formula & symmetry & functional & unit cell volume (Z = 1) [Å³] \\
\hline
B₃CHf₄ & P4/mmm, #123 & MACE-MPA-0 (machine-learned potential) & 111.3 \\